Compound & Symmetry & Theory & Volume per atom [Å^3/atom] \\
\hline
Ba$_{2}$ZrS$_{2}$Te$_{2}$ & I4/mmm & PET-OMat-S (machine-learned potential) & 32.2 \\
CuHgGe$_{2}$P$_{3}$As & P1 & PBEsol & 20.8 \\